First-principles data

| compound | space group | theory | result |
|---|---|---|---|
| ordered BaPd2Sn1.5Ge0.5 | P-4m2 | r²SCAN | ε2 at 0.5 eV excluding the intraband (Drude) term 53; ε2 at 0.75 eV excluding the intraband (Drude) term 62; ε2 at 1 eV excluding the intraband (Drude) term 36; ε2 at 1.25 eV excluding the intraband (Drude) term 25; ε2 at 1.5 eV excluding the intraband (Drude) term 19; ε2 at 2 eV excluding the intraband (Drude) term 9.6 |
| ordered Zr0.25Ti0.75N | Cmmm | r²SCAN | ε2 at 3 eV excluding the intraband (Drude) term 1.8; ε2 at 5 eV excluding the intraband (Drude) term 6.8 |
| WFeCo2 | Fm-3m | r²SCAN | ε2 at 3 eV excluding the intraband (Drude) term 25; ε2 at 5 eV excluding the intraband (Drude) term 10 |
| Fe2Rh | I4/mmm | r²SCAN | ε2 at 3 eV excluding the intraband (Drude) term 19; ε2 at 5 eV excluding the intraband (Drude) term 6.9 |
| LaYAuSi3 | Fmmm | r²SCAN | ε2 at 0.5 eV excluding the intraband (Drude) term 42; ε2 at 0.75 eV excluding the intraband (Drude) term 28; ε2 at 1 eV excluding the intraband (Drude) term 23; ε2 at 1.25 eV excluding the intraband (Drude) term 19; ε2 at 1.5 eV excluding the intraband (Drude) term 18; ε2 at 2 eV excluding the intraband (Drude) term 20 |
| YInTe2 | R-3m | r2SCAN+rVV10 | ε2 at 3 eV excluding the intraband (Drude) term 22; ε2 at 5 eV excluding the intraband (Drude) term 12 |
| CsCl-type YAg | - | r²SCAN | ε2 at 0.5 eV excluding the intraband (Drude) term 54; ε2 at 0.75 eV excluding the intraband (Drude) term 53; ε2 at 1 eV excluding the intraband (Drude) term 22; ε2 at 1.25 eV excluding the intraband (Drude) term 9.1; ε2 at 1.5 eV excluding the intraband (Drude) term 6.3; ε2 at 2 eV excluding the intraband (Drude) term 5.9 |
| Ba2NiPdIn4 | Amm2 | r²SCAN | ε2 at 0.5 eV excluding the intraband (Drude) term 60; ε2 at 0.75 eV excluding the intraband (Drude) term 41; ε2 at 1 eV excluding the intraband (Drude) term 32; ε2 at 1.25 eV excluding the intraband (Drude) term 22; ε2 at 1.5 eV excluding the intraband (Drude) term 16; ε2 at 2 eV excluding the intraband (Drude) term 12 |